AsBi$_2$Se (space group C2/m) by r2SCAN -> atomic volume 27.6 Å³ per atom
Rh5PtNi4 (space group P3m1), -3.6% uniaxial strain along [0001] by PBEsol+DMFT -> max. long-lived d moment (PM state) 0.305 μ_B, maximum instantaneous local moment of a d shell 1.314 μ_B, m*/m$_{band}$ 1.566
AuBa$_3$ (space group P4/mmm) by r2SCAN -> atomic volume 47.3 Å³ per atom
BiTa7O19 (space group P-6c2) by r2SCAN+rVV10 -> G 50 GPa, modulus of elasticity 138 GPa
CrMo$_4$Nb$_3$ (space group P4/mmm) by r2SCAN -> calculated band-gap energy 0.00 eV
BiInO$_8$V$_2$ (space group I$\bar{4}$) by PBEsol -> average electron effective mass 1.26 m0
η-Cu$_2$OTi$_4$ by r2SCAN -> mean phonon frequency ⟨ω⟩ for Ti atoms 235 1/cm, mean phonon frequency ⟨ω⟩ for Cu atoms 175 1/cm, mean phonon frequency ⟨ω⟩ for O atoms 426 1/cm
amorphous Zn$_{0.9}$Al$_{0.1}$O$_{0.76}$N$_{0.19}$ in contact with Si by r2SCAN (remark: a learned potential made the glass; this method failed its lab check) -> ρ (insulator) 4.855 g/cm3, gate dielectric optical permittivity ε$_{opt}$ 4.455
AlO$_8$VW$_2$ (space group P2/c) by HSE06 -> largest magnitude of the magnetisation integrated over one V-centred atomic sphere 1.58 μ_B, largest magnitude of the magnetisation integrated over one W-centred atomic sphere 0.37 μ_B
Cu$_2$MoO$_{12}$Sr$_4$W (space group P4/m) by r2SCAN -> total magnetic moment per atom 0.00 μB/atom
La$_4$O$_8$Si (space group Pnma), 600 K by r2SCAN -> median free path of the heat carriers 5.8 nm, median group velocity of heat-carrying phonons 2.3 km/s, median τ of heat-carrying phonons 2.3 ps
FeO$_6$ScSr$_3$ (space group R$\bar{3}$c), 600 K by r2SCAN+U -> force from third-order IFCs as % of that from second-order IFCs at classical thermal displacements 19, 100 × τ$_{4ph}$⁻¹/τ$_{total}$⁻¹ for heat-carrying modes 12, percentage contribution of tunneling to thermal conductivity 26
TiSe3 (space group Cmcm) by vdW-DF3-opt1 -> calculated band-gap energy 0.00 eV
MoS$_4$W (space group Amm2), hydrogen interstitial defect (H$_{\mathrm{i}}$), in the growth environment that most promotes this defect by r2SCAN+rVV10 with HSE06 band edges -> defect formation enthalpy with the Fermi energy at midgap 2.14 eV
Al$_2$O$_6$SrTi (space group C2/c) by r2SCAN -> E$_{hull}$ 105 meV/atom, cohesive energy (E$_{coh}$) 6.35 eV/atom, crystallographic density D$_x$ 3.59 g/cm3
MnS$_2$Zn (space group P3m1), (11$\bar{2}$0) facet, top layer MnS2Zn, then MnS2Zn, from the bulk band edges by r2SCAN -> conduction band minimum below the vacuum level 3.53 eV
Mg$_3$SeTe$_3$Zn (space group P3m1) by r2SCAN -> median optical transition energy 5.554 eV
Ti4ZrSiN2 (space group P-6m2) by PBEsol -> N(E) within ~0.2 eV of E$_F$ 0.686 states/eV per atom
H$_2$I$_2$O$_3$Pb$_3$ (space group C2/m) by r2SCAN -> maximum phonon frequency 3779 1/cm, highest LO phonon frequency at Γ 3779 1/cm, arithmetic mean of the phonon frequencies 444 1/cm, Debye temperature from the first moment of the phonon density of states 852 K, maximum phonon gap width Δω$_{max}$ 3058 1/cm, ZPVE 82.6 meV/atom
CaPd12 (space group P6/mmm) by r2SCAN -> N(E) within ~0.4 eV of E$_F$ 1.321 states/eV per atom
K$_3$O$_6$OsRb$_2$ (space group C2/m) by r2SCAN shifted to the HSE06 gap -> refractive index n$_b$ at 589 nm 1.53, index of refraction at 20° to the a-axis for a wavelength of 589 nm 1.91, RI at 589 nm (42° from the c axis) 2.20
K$_2$O$_7$Rb$_2$V$_2$ (space group C2/m) by r2SCAN -> hole effective mass along b 5.4 m0, effective mass of holes normal to the (100) plane 5.7 m0, hole effective mass along c 11 m0
CLi$_3$MgO$_7$P (space group P2$_1$) by r2SCAN shifted to the HSE06 gap -> long-wavelength refractive index 1.57, ε$_{inf}$ 2.46, 589 nm refractive index 1.58, zero-frequency electronic birefringence Δn(0) 0.083, birefringence (λ = 589 nm) 0.087, Abbe number V$_d$ 76
DyRh4B4 (space group P42/nmc) by r2SCAN -> density of electronic states at ε$_F$ 0.47 per eV per atom